r²SCAN+rVV10 run on HfCl4 (space group C2/c) finished: electric field gradient V_zz at Hf = -9.29 ×10²¹ V/m², asymmetry parameter of the electric field gradient at Hf = 0.26, magnitude of the Hf quadrupole coupling constant = 757 MHz, highest ν_NQR(Hf) = 161 MHz
DFT (r2SCAN) run on InZr4C2P (space group P-6m2) finished: electric field gradient V_zz at P = -0.62 ×10²¹ V/m², asymmetry parameter of the electric field gradient at P = 0.00